DFT results

crystal & space group & method & result \\
\hline
BaSeI & Immm & SevenNet-0 (machine-learned potential) & conventional cell volume (12 atoms) 506.6 Å³ \\
V5Ga & Cmmm & DFT (r2SCAN) & conventional cell volume 160.8 Å³; number of formula units Z 2 \\